First-principles data

W2Mo (I4/mmm) was studied in r²SCAN, where its volume of the unit cell (6 atoms) equals 94.86 Å³.
Within GGA-PBE, Ta2RhAl5 (P4/mmm) is found to have a volume of the unit cell (8 atoms) of 127.6 Å³ and a volume per atom of 15.95 Å³.
Within r²SCAN, TiNb2Ga (P42/mmc) is found to have a conventional cell volume of 135.1 Å³, a number of formula units Z of 2 and a volume per atom of 16.88 Å³.
HfCo2Ga (P4/mmm) was studied in GGA-PBEsol, where its cell volume equals 52.60 Å³, its number of formula units Z equals 1 and its volume per atom equals 13.15 Å³.
Within r²SCAN, Cu3Al2GaTe6 (P31m) is found to have a unit cell volume (12 atoms) of 331.2 Å³.
Li4SrCaNb4O14 (Amm2) was studied in MACE-MPA-0+D3(BJ) (machine-learned potential), where its conventional cell volume equals 570.3 Å³ and its number of atoms in the cell equals 48.
ZrIn3 (I4/mmm) was studied in r²SCAN, where its cell volume (Z = 2) equals 179.1 Å³ and its volume per atom equals 22.39 Å³.
Mn4B6PoO12 (I-43m) was studied in r²SCAN+U, where its cell volume V (Z = 2) equals 500.5 Å³.
Within r²SCAN+rVV10, C11b NbSi2 (I4/mmm) is found to have a volume of the unit cell (6 atoms) of 87.49 Å³ and a volume per atom of 14.58 Å³.
Within MACE-MPA-0 (machine-learned potential), VNbWC3 (I4mm) is found to have a conventional cell volume (Z = 2) of 124.7 Å³.
NaBaZrBiO6 (F-43m) was studied in SevenNet-l3i5 (machine-learned potential), where its unit-cell volume (Z = 4) equals 602.5 Å³.
Rb3Dy3PaS8 (R-3m) was studied in r²SCAN+rVV10, where its volume of the unit cell (hexagonal axes) equals 1296 Å³ and its number of formula units Z equals 3.
PbMg16Ti7O32 (C2) was studied in r²SCANh, where its volume of the unit cell equals 1212 Å³ and its number of formula units Z equals 2.
Within GFN1-xTB (tight binding), Ge5C3 (P-43m) is found to have a unit cell volume of 122.5 Å³ and a number of formula units Z of 1.
MgGa2SiAs4 (I-42m) was studied in GGA-PBEsol, where its unit cell volume equals 368.5 Å³, its number of formula units Z equals 2 and its volume per atom equals 23.03 Å³.
YLuCl6 (C2) was studied in r²SCAN+D3(BJ)-ATM, where its unit cell volume equals 474.3 Å³ and its number of atoms in the cell equals 16.